formula, space group, functional, result
WCoSi, Pnma, r2SCAN, "rms Fermi velocity 2.12 10⁵ m/s; a-axis plasma energy ħω_p 1.94 eV; ωp,b 2.19 eV; ħω_p,c 2.10 eV"
beta-MgPd3, Pm-3m, r2SCAN, "rms Fermi velocity 4.79 10⁵ m/s; a-axis plasma energy ħω_p 5.98 eV; ωp,b 5.98 eV; ħω_p,c 5.98 eV"
W2ReRh3, P2/c, r2SCAN, rms Fermi velocity 5.38 10⁵ m/s
CsCl-type TaW, -, r2SCAN, "rms Fermi velocity 7.21 10⁵ m/s; a-axis plasma energy ħω_p 8.06 eV; ωp,b 8.06 eV; ħω_p,c 8.06 eV"
Nb6Si5, Ibam, r2SCAN, "rms Fermi velocity 2.76 10⁵ m/s; a-axis plasma energy ħω_p 2.50 eV; ωp,b 2.01 eV; ħω_p,c 2.94 eV"
Ti2NbO6, P-31m, r2SCAN, "rms Fermi velocity 1.56 10⁵ m/s; a-axis plasma energy ħω_p 1.43 eV; ωp,b 1.43 eV; ħω_p,c 2.31 eV"
Ni4AlSi3, R3, r2SCAN, "rms Fermi velocity 4.26 10⁵ m/s; a-axis plasma energy ħω_p 3.13 eV; ωp,b 3.13 eV; ħω_p,c 3.05 eV"